Compound	Symmetry	Theory	Remark	Net magnetic moment [μB/formula unit]
PtMg<sub>3</sub>	Pm-3m, #221	DFT (r2SCAN)	-	0.00
Co<sub>10</sub>WNb	P312, #149	DFT (r2SCAN)	another spin order may be lower	13.93
pyrite-type magnesium peroxide	-	DFT (r2SCAN)	-	0.00
Gd2TiAlO6	Fm-3m	DFT (PBEsol)	another spin order may be lower	13.03